Simulation summary

When rhombohedral Lu6MoO12 is calculated with HSE06, the volume of the conventional unit cell (hexagonal axes, 57 atoms) is 731.1 Å³.

We ran PBEsol on Cr2O3 (R-3c) and found that its conventional cell volume (hexagonal axes, Z = 6) is 278.7 Å³ and its volume per atom is 9.290 Å³.

When Ba4La8Fe8O29 (P2) is calculated with r2SCAN+U, the unit cell volume (49 atoms) is 652.7 Å³.

We ran r2SCAN on KLiZnS2 (I-4m2) and found that its unit cell volume (Z = 2) is 205.1 Å³.

When Ni5GaAs (P4/mmm) is calculated with LDA, the unit cell volume (Z = 1) is 80.24 Å³.

When HfZnGa (P63/mmc) is calculated with r2SCAN, the conventional cell volume (6 atoms) is 99.46 Å³.

We ran PBE on VZrC2 (R-3m) and found that its conventional cell volume (hexagonal axes) is 131.3 Å³ and its number of atoms in the cell is 12.

When MgIn2As (Cm) is calculated with PET-OMat-S (machine-learned potential), the cell volume V is 203.2 Å³ and the number of atoms in the cell is 8.